DFT results

At the r2SCAN+SOC level, tetragonal intermetallic NbW2Al (P4/mmm) shows a unit cell volume (Z = 1) of 64.36 Å³ and a volume per atom of 16.09 Å³.